{"compound": "Na₃As", "space_group": "Fm-3m", "system": "temperature: 300", "method": "self-consistent phonons (a learned potential corrected by PBEsol, on DFT's structure as the potential relaxed it when warm)", "F_vib(300 K) from SCPH with a PBEsol-corrected MLIP [meV per atom]": -45.2, "vibrational entropy at 300 K by SCPH in a potential corrected to PBEsol [J/(mol K)]": 159.6, "onset temperature of dynamic stability by SCPH using a PBEsol-corrected machine-learning potential [K]": 50, "experiment": "Na3As (P63/mmc): standard entropy = 130 J/(mol K) (single crystal, 298.15 K)"}